{"formula": "Hf3MgN4(110) surface", "sg": "Pm-3m, No. 221", "case": "top layer half a layer of Hf2N2, then MgHfN2", "xc": "DFT (r2SCAN)", "Hf surface-atom displacement along the outward normal, referenced to the slab center [angstrom]": -0.24, "N surface-atom displacement along the outward normal, referenced to the slab center [angstrom]": -0.09}
{"formula": "AgBiK2(110) surface", "sg": "Cmcm, No. 63", "case": "top layer K, then Bi", "xc": "r²SCAN+rVV10", "K surface-atom displacement along the outward normal, referenced to the slab center [angstrom]": -0.45}
{"formula": "Au2CuF8(010) surface", "sg": "P21/c, No. 14", "case": "top layer F, then Au", "xc": "DFT (r2SCAN)", "F surface-atom displacement along the outward normal, referenced to the slab center [angstrom]": 0.62}
{"formula": "GeMnZr(101) surface", "sg": "Pnma, No. 62", "case": "top layer ZrGe, then Zr", "xc": "DFT (r2SCAN)", "Zr surface-atom displacement along the outward normal, referenced to the slab center [angstrom]": -0.15, "Ge surface-atom displacement along the outward normal, referenced to the slab center [angstrom]": 0.04}
{"formula": "Cu2DyGe2(001) surface", "sg": "I4/mmm, No. 139", "case": "top layer half a layer of Dy, then Ge", "xc": "DFT (r2SCAN)", "Dy surface-atom displacement along the outward normal, referenced to the slab center [angstrom]": -0.49}
{"formula": "Ca2CuPd(10-1) surface", "sg": "P21/m, No. 11", "case": "top layer Cu, then Ca", "xc": "DFT (r2SCAN)", "Cu surface-atom displacement along the outward normal, referenced to the slab center [angstrom]": -0.20}
{"formula": "Cu2InY2(201) surface", "sg": "P4/mbm, No. 127", "case": "top layer Cu, then Y", "xc": "DFT (r2SCAN)", "Cu surface-atom displacement along the outward normal, referenced to the slab center [angstrom]": -0.23}
{"formula": "beta-AlAu2(100) surface", "case": "top layer half a layer of Au, then half a layer of Au and Au", "xc": "DFT (r2SCAN)", "Au surface-atom displacement along the outward normal, referenced to the slab center [angstrom]": -0.50}
{"formula": "BaMgSi(101) surface", "sg": "P4/nmm, No. 129", "case": "top layer Ba, then Mg", "xc": "DFT (r2SCAN)", "Ba surface-atom displacement along the outward normal, referenced to the slab center [angstrom]": -0.10}
{"formula": "Cu3AsS4", "sg": "Pmn21", "case": "(110) surface, ending in CuS over CuS and CuS", "xc": "DFT (r2SCAN)", "Cu surface-atom displacement along the outward normal, referenced to the slab center [angstrom]": -0.57, "S surface-atom displacement along the outward normal, referenced to the slab center [angstrom]": 0.06}
{"formula": "Co2Ni7(10-10) surface", "sg": "P-31m, No. 162", "case": "top layer half a layer of Ni, then CoNi2", "xc": "DFT (r2SCAN)", "Ni surface-atom displacement along the outward normal, referenced to the slab center [angstrom]": -0.12}
{"formula": "GeN3Sr3(0001) surface", "sg": "R-3, No. 148", "case": "top layer 3 Sr, then Ge", "xc": "DFT (r2SCAN)", "Sr surface-atom displacement along the outward normal, referenced to the slab center [angstrom]": -0.14}